Simulation summary

1. RbIF4 (space group C2/c): r²SCAN principal EFG component Vzz at the Rb site -2.83 ×10²¹ V/m², EFG asymmetry parameter η at the Rb site 0.46, absolute value of eQV_zz/h at the rubidium nucleus 9.15 MHz, highest-frequency Rb NQR line 4.73 MHz, principal EFG component Vzz at the I site -221 ×10²¹ V/m², EFG asymmetry parameter η at the I site 0.02